Q: What does WC give for SrCaPd4P4 [Cmmm] (remark: doubtful: it includes the strain energy of another functional's geometry)?
A: The E_mix (ref. SrPd2P2 and CaPd2P2, both I4/mmm) is 2.923 meV per atom.